First-principles data

Calculations on usovite-type Ba2CaCuV2F14 with r2SCAN+U (remark: the magnetic order is undecided) yield a total magnetic moment per formula unit of 3.0 μB.

With r2SCAN+rVV10, we obtain for BaSrP2Se6 [P21] a magnetic moment of 0.00 μB per formula unit.

Calculations on Rh3Zn5 [Cmmm] with r²SCAN yield a total magnetic moment of 0.00 μB/formula unit.

Calculations on Mg16Sn8Ge8SbP31 [P1] with r2SCANh yield a net magnetic moment of 0.00 μB per formula unit.

With SCAN, we obtain for MnPS3 [C2/m] (remark: in its own antiferromagnetic order) a total spin moment of 0.00 μB/formula unit.

Calculations on GeTaN3 [Cc] with r²SCAN yield a net moment of 0.00 μB/formula unit.

With r²SCAN, we obtain for MgZr3O [Cmcm] a total magnetic moment per formula unit of 0.00 μB.

Calculations on CoMnSe3 [P6_322] with r2SCAN+rVV10 (remark: the magnetic order is undecided) yield a magnetic moment of 4.0 μB/formula unit.